DFT results

TlB<sub>6</sub> (Pm-3m, No. 221); r2SCAN; total magnetization per formula unit 0.00 Bohr magnetons
FeAsO<sub>4</sub> (P-1, No. 2); r²SCAN+U; net moment 0.00 μB/formula unit
MnRhCl6 (C2); r²SCAN+rVV10 (remark: another spin order may be lower); magnetic moment per formula unit 4.0 μB
Be<sub>5</sub>B<sub>2</sub>C<sub>2</sub> (P3m1, No. 156); r²SCAN+rVV10; total magnetic moment 0.00 μB per formula unit
TcV<sub>2</sub>TiO<sub>8</sub> (C2/m, No. 12); r²SCAN+U; total magnetic moment 5.00 μB per formula unit
h-MnLiBO<sub>3</sub>; r²SCAN+U; magnetic moment 0.00 μB/formula unit
Sc<sub>6</sub>N<sub>5</sub>F (C2/m, No. 12); r2SCAN; total magnetic moment 0.00 μB/formula unit
Li2HCl (R-3m); r2SCAN; total magnetic moment per formula unit 0.00 μB
MnLaSiF (P4/nmm, No. 129); r2SCAN; magnetic moment 0.00 μB/formula unit
orthorhombic Co1 H6 Ni1 Rb1 (Imma, orthorhombic); r2SCAN; total spin moment 0.00 μB/formula unit
Al<sub>2</sub>Ac (I4<sub>1</sub>/amd, No. 141); r2SCAN; net moment per formula unit 0.00 μB
VMoWS4 (Cm); OFR2 (remark: not the ground state); magnetic moment 2.72 μB per formula unit
NiCoFe<sub>4</sub> (Amm2, No. 38); PBE (remark: another spin order may be lower); total magnetization per formula unit 13.03 Bohr magnetons
TiCaSr<sub>3</sub>O<sub>6</sub> (R-3c, No. 167); r2SCAN; net magnetic moment 0.00 μB/formula unit
Pd<sub>3</sub>Na<sub>2</sub>S<sub>4</sub> (Fmmm, No. 69); r²SCAN+rVV10; net moment 0.00 μB/formula unit
MnCa<sub>2</sub>O<sub>3</sub>F (P4/nmm, No. 129); r2SCAN (remark: another spin order may be lower); net moment 4.00 μB/formula unit
TmPdZn (P-62m); r2SCAN (remark: 4f moments left out); total magnetic moment 0.00 μB/formula unit
MnNa<sub>2</sub>Cl<sub>4</sub> (Pbam, No. 55); PBE (remark: other calculations of this phase find no net moment); total magnetization per formula unit 5.00 Bohr magnetons
Ni<sub>2</sub>SeO<sub>6</sub> (P4<sub>2</sub>/mnm, No. 136); PBE+U (remark: another spin order may be lower); net magnetic moment 2.01 μB/formula unit
monoclinic Co1 Fe1 Te4 (P2/m, monoclinic); r2SCAN (remark: other calculations of this phase find no net moment); magnetic moment per formula unit 1.86 μB
L21 GaMnRu<sub>2</sub>; optB86b-vdW (remark: in its own antiferromagnetic order); total spin moment per formula unit 0.00 μB
CoNi2Ag (R-3m); r²SCAN-L (remark: another spin order may be lower); magnetic moment 2.98 μB per formula unit
NdSmLi<sub>2</sub> (Fm-3m, No. 225); PBEsol (remark: another spin order may be lower); magnetic moment 11.48 μB per formula unit
MnAsO2At (P21/m); r2SCAN; magnetic moment 0.00 μB/formula unit
HfScN<sub>2</sub> (P4/mmm, No. 123); r2SCAN; total spin moment 0.00 μB per formula unit
VAg<sub>3</sub>CsS<sub>4</sub> (P-43m, No. 215); r²SCAN+rVV10; magnetic moment 0.00 μB per formula unit
ErLiS<sub>2</sub> (R-3m, No. 166); r²SCAN+rVV10 (remark: 4f moments left out); total magnetization per formula unit 0.00 Bohr magnetons
LuBaHO<sub>2</sub> (P3<sub>2</sub>21, No. 154); r2SCAN; total spin moment 0.00 μB per formula unit
ZrOs (Pm-3m); r2SCAN; net magnetic moment 0.00 μB/formula unit
BiMgVO5 (P21/c); r²SCAN+rVV10; M<sub>tot</sub> 0.00 μB per formula unit
Mg2In4Se3S5 (R3m); r²SCAN+rVV10; magnetic moment 0.00 μB per formula unit
TaON (P2<sub>1</sub>3, No. 198); r2SCAN; net magnetic moment 0.00 μB/formula unit